* monoclinic Au2HgSnS3Te (space group Cm, no. 8): r2SCAN mean distance between the mercury site and the 4 closest atoms 2.735 angstrom